Li2ThPd5 (I4/mmm) by r²SCAN, intrinsic part, bands filled at 300 K -> SHC for spin along the spin-current direction (r2SCAN) 72 ħ/e S/cm, intrinsic spin Hall conductivity calculated with r²SCAN 299 ħ/e S/cm